Calculated properties

At the DFT (r2SCAN) level, Ta₄InTe₄Se₄ (space group F4̄3m, cubic) shows a conventional cell volume (52 atoms) of 1376 Å³.
At the vdW-DF2 level, C₄H₆Te₄ (space group P2₁/c, monoclinic) shows a conventional cell volume (Z = 2) of 491.5 Å³.
At the PET-OMat-S (machine-learned potential) level, CuIn₂GeO₆ (space group P6̄m2, hexagonal) shows a conventional cell volume of 121.1 Å³ and a number of atoms in the cell of 10.
According to AM05, HgMg₃S₃Se (space group P3m1, trigonal) has a conventional cell volume of 195.1 Å³ and a number of formula units Z of 1.